DFT results

| Compound | Symmetry | System | Method | Remark | Result |
|---|---|---|---|---|---|
| Cu₂HfSeS₂ | No. 12 | hole-type charge carriers | r²SCAN with spin–orbit coupling | The undoped crystal's own electrons and holes change the coefficient by 10 μV/K or more up to 10¹⁹ per cm³ at 900 K, and the second set's often at heavier doping and lower temperature too. Those values hang on the gap, and on giving electrons and holes the same relaxation time. r2SCAN usually makes a gap too narrow | Seebeck coefficient at 600 K and a carrier concentration of 1e+18 cm⁻³ 649 μV/K; Seebeck coefficient at 600 K and a carrier concentration of 1e+19 cm⁻³ 453 μV/K; Seebeck coefficient at 600 K and a carrier concentration of 1e+20 cm⁻³ 271 μV/K; Seebeck coefficient at 600 K and a carrier concentration of 1e+21 cm⁻³ 135 μV/K |
| rock-salt YN | No. 225 | hole-type charge carriers | r²SCAN with spin–orbit coupling | The undoped crystal's own electrons and holes change the coefficient by 10 μV/K or more up to 10¹⁸ per cm³ at 600 K and up to 10¹⁹ at 900 K, and the second set's often at heavier doping and lower temperature too. Those values, of which some even have their sign reversed, hang on the gap, and on giving electrons and holes the same relaxation time. r2SCAN usually makes a gap too narrow. HSE06 gives these bands a gap of 1.07 eV | Seebeck coefficient at 600 K and a carrier concentration of 1e+18 cm⁻³ 454 μV/K; Seebeck coefficient at 600 K and a carrier concentration of 1e+19 cm⁻³ 423 μV/K; Seebeck coefficient at 600 K and a carrier concentration of 1e+20 cm⁻³ 236 μV/K; Seebeck coefficient at 600 K and a carrier concentration of 1e+21 cm⁻³ 97 μV/K |
| Ba₄OBr₆ | No. 186 | electron carriers | r²SCAN with spin–orbit coupling | - | Seebeck coefficient at 600 K and a carrier concentration of 1e+18 cm⁻³ -704 μV/K; Seebeck coefficient at 600 K and a carrier concentration of 1e+19 cm⁻³ -506 μV/K; Seebeck coefficient at 600 K and a carrier concentration of 1e+20 cm⁻³ -311 μV/K; Seebeck coefficient at 600 K and a carrier concentration of 1e+21 cm⁻³ -126 μV/K |
| Zn(NH₃)CO₃ | No. 33 | electron carriers | r²SCAN with spin–orbit coupling | - | Seebeck coefficient at 600 K and a carrier concentration of 1e+18 cm⁻³ -521 μV/K; Seebeck coefficient at 600 K and a carrier concentration of 1e+19 cm⁻³ -324 μV/K; Seebeck coefficient at 600 K and a carrier concentration of 1e+20 cm⁻³ -144 μV/K |
| HfGe2F8 | C2/m | holes | HSE06 with spin–orbit coupling | - | Seebeck coefficient at 600 K and a carrier concentration of 1e+18 cm⁻³ 784 μV/K; Seebeck coefficient at 600 K and a carrier concentration of 1e+19 cm⁻³ 586 μV/K; Seebeck coefficient at 600 K and a carrier concentration of 1e+20 cm⁻³ 387 μV/K; Seebeck coefficient at 600 K and a carrier concentration of 1e+21 cm⁻³ 191 μV/K |
| C₇H₅KOS | No. 15 | electron carriers | r²SCAN with spin–orbit coupling | - | Seebeck coefficient at 600 K and a carrier concentration of 1e+18 cm⁻³ -667 μV/K; Seebeck coefficient at 600 K and a carrier concentration of 1e+19 cm⁻³ -469 μV/K; Seebeck coefficient at 600 K and a carrier concentration of 1e+20 cm⁻³ -275 μV/K; Seebeck coefficient at 600 K and a carrier concentration of 1e+21 cm⁻³ -108 μV/K |
| Sn₂As₂Te₅ | No. 164 | electron carriers | r²SCAN with spin–orbit coupling | The undoped crystal's own electrons and holes change the coefficient by 10 μV/K or more up to 10¹⁹ per cm³ at 300 K, up to 10²⁰ at 600 K and up to 10²⁰ at 900 K, and the second set's often at heavier doping and lower temperature too. Those values, of which some even have their sign reversed, hang on the gap, and on giving electrons and holes the same relaxation time. r2SCAN usually makes a gap too narrow | Seebeck coefficient at 600 K and a carrier concentration of 1e+18 cm⁻³ 84 μV/K; Seebeck coefficient at 600 K and a carrier concentration of 1e+19 cm⁻³ 54 μV/K; Seebeck coefficient at 600 K and a carrier concentration of 1e+20 cm⁻³ -132 μV/K |
| PbSeO3 | P21/m | holes | HSE06 with spin–orbit coupling | - | Seebeck coefficient at 600 K and a carrier concentration of 1e+18 cm⁻³ 670 μV/K; Seebeck coefficient at 600 K and a carrier concentration of 1e+19 cm⁻³ 472 μV/K; Seebeck coefficient at 600 K and a carrier concentration of 1e+20 cm⁻³ 276 μV/K; Seebeck coefficient at 600 K and a carrier concentration of 1e+21 cm⁻³ 102 μV/K |
| TlScSe₂ | No. 166 | electron carriers | HSE06 with spin–orbit coupling | - | Seebeck coefficient at 600 K and a carrier concentration of 1e+18 cm⁻³ -667 μV/K; Seebeck coefficient at 600 K and a carrier concentration of 1e+19 cm⁻³ -470 μV/K; Seebeck coefficient at 600 K and a carrier concentration of 1e+20 cm⁻³ -275 μV/K; Seebeck coefficient at 600 K and a carrier concentration of 1e+21 cm⁻³ -106 μV/K |
| m-LaVO₄ | - | electron carriers | HSE06 with spin–orbit coupling | - | Seebeck coefficient at 600 K and a carrier concentration of 1e+18 cm⁻³ -805 μV/K; Seebeck coefficient at 600 K and a carrier concentration of 1e+19 cm⁻³ -607 μV/K; Seebeck coefficient at 600 K and a carrier concentration of 1e+20 cm⁻³ -408 μV/K; Seebeck coefficient at 600 K and a carrier concentration of 1e+21 cm⁻³ -209 μV/K |
| Ba₄Hf₃O₁₀ | No. 139 | hole-type charge carriers | HSE06 with spin–orbit coupling | - | Seebeck coefficient at 600 K and a carrier concentration of 1e+18 cm⁻³ 817 μV/K; Seebeck coefficient at 600 K and a carrier concentration of 1e+19 cm⁻³ 618 μV/K; Seebeck coefficient at 600 K and a carrier concentration of 1e+20 cm⁻³ 420 μV/K; Seebeck coefficient at 600 K and a carrier concentration of 1e+21 cm⁻³ 223 μV/K |
| Mg₃(BO₃)(OH)₃ | No. 176 | hole-type charge carriers | HSE06 with spin–orbit coupling | The holes are so heavy that they may hop rather than move in bands, which the calculation assumes | Seebeck coefficient at 600 K and a carrier concentration of 1e+18 cm⁻³ 911 μV/K; Seebeck coefficient at 600 K and a carrier concentration of 1e+19 cm⁻³ 713 μV/K; Seebeck coefficient at 600 K and a carrier concentration of 1e+20 cm⁻³ 514 μV/K; Seebeck coefficient at 600 K and a carrier concentration of 1e+21 cm⁻³ 314 μV/K |
| anti-Ruddlesden-Popper Sr₄Sb₂O | No. 139 | hole-type charge carriers | r²SCAN with spin–orbit coupling | - | Seebeck coefficient at 600 K and a carrier concentration of 1e+18 cm⁻³ 557 μV/K; Seebeck coefficient at 600 K and a carrier concentration of 1e+19 cm⁻³ 361 μV/K; Seebeck coefficient at 600 K and a carrier concentration of 1e+20 cm⁻³ 178 μV/K; Seebeck coefficient at 600 K and a carrier concentration of 1e+21 cm⁻³ 47 μV/K |
| Pb5Zr2Ti3O15 | Pmm2 | holes | r²SCAN with spin–orbit coupling | - | Seebeck coefficient at 600 K and a carrier concentration of 1e+18 cm⁻³ 576 μV/K; Seebeck coefficient at 600 K and a carrier concentration of 1e+19 cm⁻³ 379 μV/K; Seebeck coefficient at 600 K and a carrier concentration of 1e+20 cm⁻³ 188 μV/K; Seebeck coefficient at 600 K and a carrier concentration of 1e+21 cm⁻³ 72 μV/K |
| alpha-ZnSO₄ | - | hole-type charge carriers | r²SCAN with spin–orbit coupling | - | Seebeck coefficient at 600 K and a carrier concentration of 1e+18 cm⁻³ 774 μV/K; Seebeck coefficient at 600 K and a carrier concentration of 1e+19 cm⁻³ 576 μV/K; Seebeck coefficient at 600 K and a carrier concentration of 1e+20 cm⁻³ 377 μV/K; Seebeck coefficient at 600 K and a carrier concentration of 1e+21 cm⁻³ 182 μV/K |
| La3CuSnSe7 | P63 | electrons | r²SCAN with spin–orbit coupling | - | Seebeck coefficient at 600 K and a carrier concentration of 1e+18 cm⁻³ -623 μV/K; Seebeck coefficient at 600 K and a carrier concentration of 1e+19 cm⁻³ -426 μV/K; Seebeck coefficient at 600 K and a carrier concentration of 1e+20 cm⁻³ -234 μV/K; Seebeck coefficient at 600 K and a carrier concentration of 1e+21 cm⁻³ -65 μV/K |
| MgSb₄Se₇ | No. 12 | electron carriers | HSE06 with spin–orbit coupling | - | Seebeck coefficient at 600 K and a carrier concentration of 1e+18 cm⁻³ -394 μV/K; Seebeck coefficient at 600 K and a carrier concentration of 1e+19 cm⁻³ -214 μV/K; Seebeck coefficient at 600 K and a carrier concentration of 1e+20 cm⁻³ -80 μV/K |
| Ag2ZnAlF7 | Imma | electrons | HSE06 with spin–orbit coupling | - | Seebeck coefficient at 600 K and a carrier concentration of 1e+18 cm⁻³ -505 μV/K; Seebeck coefficient at 600 K and a carrier concentration of 1e+19 cm⁻³ -309 μV/K; Seebeck coefficient at 600 K and a carrier concentration of 1e+20 cm⁻³ -132 μV/K |
| BaAgVS4 | P21/m | holes | r²SCAN with spin–orbit coupling | The undoped crystal's own electrons and holes change the coefficient by 10 μV/K or more up to 10¹⁸ per cm³ at 900 K, and the second set's often at heavier doping and lower temperature too. Those values hang on the gap, and on giving electrons and holes the same relaxation time. r2SCAN usually makes a gap too narrow | Seebeck coefficient at 600 K and a carrier concentration of 1e+18 cm⁻³ 704 μV/K; Seebeck coefficient at 600 K and a carrier concentration of 1e+19 cm⁻³ 506 μV/K; Seebeck coefficient at 600 K and a carrier concentration of 1e+20 cm⁻³ 311 μV/K; Seebeck coefficient at 600 K and a carrier concentration of 1e+21 cm⁻³ 135 μV/K |
| Ag₂CuAsSe₄ | No. 82 | electron carriers | HSE06 with spin–orbit coupling | - | Seebeck coefficient at 600 K and a carrier concentration of 1e+18 cm⁻³ -298 μV/K; Seebeck coefficient at 600 K and a carrier concentration of 1e+19 cm⁻³ -167 μV/K; Seebeck coefficient at 600 K and a carrier concentration of 1e+20 cm⁻³ -121 μV/K |
| K3HSe2O8 | C2/c | electrons | HSE06 with spin–orbit coupling | - | Seebeck coefficient at 600 K and a carrier concentration of 1e+18 cm⁻³ -508 μV/K; Seebeck coefficient at 600 K and a carrier concentration of 1e+19 cm⁻³ -312 μV/K; Seebeck coefficient at 600 K and a carrier concentration of 1e+20 cm⁻³ -136 μV/K |
| Y₄N₂Te₂S | No. 12 | electron carriers | HSE06 with spin–orbit coupling | - | Seebeck coefficient at 600 K and a carrier concentration of 1e+18 cm⁻³ -630 μV/K; Seebeck coefficient at 600 K and a carrier concentration of 1e+19 cm⁻³ -432 μV/K; Seebeck coefficient at 600 K and a carrier concentration of 1e+20 cm⁻³ -236 μV/K; Seebeck coefficient at 600 K and a carrier concentration of 1e+21 cm⁻³ -58 μV/K |
| La₂Si₃O₉ | No. 176 | electron carriers | r²SCAN with spin–orbit coupling | - | Seebeck coefficient at 600 K and a carrier concentration of 1e+18 cm⁻³ -732 μV/K; Seebeck coefficient at 600 K and a carrier concentration of 1e+19 cm⁻³ -534 μV/K; Seebeck coefficient at 600 K and a carrier concentration of 1e+20 cm⁻³ -337 μV/K; Seebeck coefficient at 600 K and a carrier concentration of 1e+21 cm⁻³ -147 μV/K |
| LiBaSb | No. 194 | electron carriers | r²SCAN with spin–orbit coupling | The undoped crystal's own electrons and holes change the coefficient by 10 μV/K or more up to 10¹⁸ per cm³ at 900 K, and the second set's often at heavier doping and lower temperature too. Those values hang on the gap, and on giving electrons and holes the same relaxation time. r2SCAN usually makes a gap too narrow. HSE06 gives these bands a gap of 1.04 eV | Seebeck coefficient at 600 K and a carrier concentration of 1e+18 cm⁻³ -606 μV/K; Seebeck coefficient at 600 K and a carrier concentration of 1e+19 cm⁻³ -409 μV/K; Seebeck coefficient at 600 K and a carrier concentration of 1e+20 cm⁻³ -220 μV/K; Seebeck coefficient at 600 K and a carrier concentration of 1e+21 cm⁻³ -84 μV/K |
| NaAlF₄ | No. 63 | hole-type charge carriers | HSE06 with spin–orbit coupling | - | Seebeck coefficient at 600 K and a carrier concentration of 1e+18 cm⁻³ 811 μV/K; Seebeck coefficient at 600 K and a carrier concentration of 1e+19 cm⁻³ 612 μV/K; Seebeck coefficient at 600 K and a carrier concentration of 1e+20 cm⁻³ 414 μV/K; Seebeck coefficient at 600 K and a carrier concentration of 1e+21 cm⁻³ 216 μV/K |
| BaLaCuS₃ | No. 62 | electron carriers | r²SCAN with spin–orbit coupling | - | Seebeck coefficient at 600 K and a carrier concentration of 1e+18 cm⁻³ -576 μV/K; Seebeck coefficient at 600 K and a carrier concentration of 1e+19 cm⁻³ -379 μV/K; Seebeck coefficient at 600 K and a carrier concentration of 1e+20 cm⁻³ -187 μV/K; Seebeck coefficient at 600 K and a carrier concentration of 1e+21 cm⁻³ -42 μV/K |
| GaSe₂ | No. 2 | electron carriers | HSE06 with spin–orbit coupling | - | Seebeck coefficient at 600 K and a carrier concentration of 1e+18 cm⁻³ -491 μV/K; Seebeck coefficient at 600 K and a carrier concentration of 1e+19 cm⁻³ -299 μV/K; Seebeck coefficient at 600 K and a carrier concentration of 1e+20 cm⁻³ -146 μV/K; Seebeck coefficient at 600 K and a carrier concentration of 1e+21 cm⁻³ -49 μV/K |
| Ge2SeS3 | Cm | holes | HSE06 with spin–orbit coupling | - | Seebeck coefficient at 600 K and a carrier concentration of 1e+18 cm⁻³ 752 μV/K; Seebeck coefficient at 600 K and a carrier concentration of 1e+19 cm⁻³ 553 μV/K; Seebeck coefficient at 600 K and a carrier concentration of 1e+20 cm⁻³ 356 μV/K; Seebeck coefficient at 600 K and a carrier concentration of 1e+21 cm⁻³ 165 μV/K |
| Ag₃PS₄ | No. 31 | electron carriers | HSE06 with spin–orbit coupling | - | Seebeck coefficient at 600 K and a carrier concentration of 1e+18 cm⁻³ -408 μV/K; Seebeck coefficient at 600 K and a carrier concentration of 1e+19 cm⁻³ -218 μV/K; Seebeck coefficient at 600 K and a carrier concentration of 1e+20 cm⁻³ -75 μV/K |
| CdZnO2 | P-4m2 | holes | HSE06 with spin–orbit coupling | - | Seebeck coefficient at 600 K and a carrier concentration of 1e+18 cm⁻³ 723 μV/K; Seebeck coefficient at 600 K and a carrier concentration of 1e+19 cm⁻³ 526 μV/K; Seebeck coefficient at 600 K and a carrier concentration of 1e+20 cm⁻³ 331 μV/K; Seebeck coefficient at 600 K and a carrier concentration of 1e+21 cm⁻³ 164 μV/K |
| 1T-ZrS₂ | - | electron carriers | HSE06 with spin–orbit coupling | - | Seebeck coefficient at 600 K and a carrier concentration of 1e+18 cm⁻³ -704 μV/K; Seebeck coefficient at 600 K and a carrier concentration of 1e+19 cm⁻³ -506 μV/K; Seebeck coefficient at 600 K and a carrier concentration of 1e+20 cm⁻³ -311 μV/K; Seebeck coefficient at 600 K and a carrier concentration of 1e+21 cm⁻³ -140 μV/K |
| C₁₂H₁₀Cl₂HgN₂O₄ | No. 2 | hole-type charge carriers | r²SCAN with spin–orbit coupling | - | Seebeck coefficient at 600 K and a carrier concentration of 1e+18 cm⁻³ 687 μV/K; Seebeck coefficient at 600 K and a carrier concentration of 1e+19 cm⁻³ 488 μV/K; Seebeck coefficient at 600 K and a carrier concentration of 1e+20 cm⁻³ 289 μV/K; Seebeck coefficient at 600 K and a carrier concentration of 1e+21 cm⁻³ 98 μV/K |